Task: estimate the DFT-PBEsol result for Fe7Rh2Al (P4/mmm).
Answer: unit cell volume (Z = 1) 118.1 Å³